magnesium phosphide (Mg₃P₂) [Ia3̄] by r²SCAN => mean linear thermal expansion at 300 K 9.5 ppm/K, mean linear thermal expansion from 300 to 1000 K 10.6 ppm/K, fully quasi harmonic thermal expansion at 300 K 9.8 ppm/K, mean Gruneisen parameter at 300 K 1.02, thermal pressure at 300 K 1.7 MPa/K, zero point swelling 0.69 % of volume
rutile GeO2 [P42/mnm] by r²SCAN => mean linear thermal expansion at 300 K 5.3 ppm/K, mean linear thermal expansion from 300 to 1000 K 7.0 ppm/K, fully quasi harmonic thermal expansion at 300 K 5.5 ppm/K, mean Gruneisen parameter at 300 K 1.25, thermal pressure at 300 K 3.8 MPa/K, zero point swelling 0.79 % of volume [measured: linear thermal expansion coefficient 4.51 10⁻⁶/K (tetragonal, 300 K, directional average), Grüneisen parameter 1.166 (rutile, 293 K, thermal, from Hill average bulk modulus, ultrasonic pulse)]
FeSi-type RuSi [P213] by r²SCAN => mean linear thermal expansion at 300 K 5.6 ppm/K, mean linear thermal expansion from 300 to 1000 K 6.2 ppm/K, fully quasi harmonic thermal expansion at 300 K 5.7 ppm/K, mean Gruneisen parameter at 300 K 1.35, thermal pressure at 300 K 3.7 MPa/K, zero point swelling 0.36 % of volume
yttrium molybdenum oxide (Y₆MoO₁₂) [R3̄] by r²SCAN => mean linear thermal expansion at 300 K 8.7 ppm/K, mean linear thermal expansion from 300 to 1000 K 9.9 ppm/K, fully quasi harmonic thermal expansion at 300 K 9.1 ppm/K, mean Gruneisen parameter at 300 K 1.63, thermal pressure at 300 K 4.0 MPa/K, zero point swelling 0.67 % of volume
CoPt₃ intermetallic [Pm3̄m] by r²SCAN => mean linear thermal expansion at 300 K 9.5 ppm/K, mean linear thermal expansion from 300 to 1000 K 9.8 ppm/K, fully quasi harmonic thermal expansion at 300 K 10.2 ppm/K, mean Gruneisen parameter at 300 K 2.44, thermal pressure at 300 K 6.8 MPa/K, zero point swelling 0.30 % of volume
LaRhGe2 [Cmcm] by r²SCAN => mean linear thermal expansion at 300 K 10.0 ppm/K, mean linear thermal expansion from 300 to 1000 K 10.4 ppm/K, fully quasi harmonic thermal expansion at 300 K 10.6 ppm/K, mean Gruneisen parameter at 300 K 1.62, thermal pressure at 300 K 3.1 MPa/K, zero point swelling 0.33 % of volume
Ba3Si6O12N2 [P-3] by r²SCAN => mean linear thermal expansion at 300 K 9.1 ppm/K, mean linear thermal expansion from 300 to 1000 K 10.3 ppm/K, fully quasi harmonic thermal expansion at 300 K 9.6 ppm/K, mean Gruneisen parameter at 300 K 1.03, thermal pressure at 300 K 2.0 MPa/K, zero point swelling 0.67 % of volume
Ca2Rh5B4 [Fmmm] by r²SCAN => mean linear thermal expansion at 300 K 8.3 ppm/K, mean linear thermal expansion from 300 to 1000 K 9.4 ppm/K, fully quasi harmonic thermal expansion at 300 K 8.6 ppm/K, electrons part of thermal expansion 0.1 ppm/K, mean Gruneisen parameter at 300 K 1.61, thermal pressure at 300 K 4.1 MPa/K
cobalt nickel silicide (Co₇NiSi₁₆) [Fm3̄m] by r²SCAN => mean linear thermal expansion at 300 K 8.2 ppm/K, mean linear thermal expansion from 300 to 1000 K 9.3 ppm/K, fully quasi harmonic thermal expansion at 300 K 8.5 ppm/K, mean Gruneisen parameter at 300 K 1.67, thermal pressure at 300 K 4.7 MPa/K, zero point swelling 0.64 % of volume
tantalum iron boride (TaFeB) [P6̄2m] by r²SCAN => mean linear thermal expansion at 300 K 5.9 ppm/K, mean linear thermal expansion from 300 to 1000 K 6.9 ppm/K, fully quasi harmonic thermal expansion at 300 K 6.0 ppm/K, mean Gruneisen parameter at 300 K 1.48, thermal pressure at 300 K 4.6 MPa/K, zero point swelling 0.53 % of volume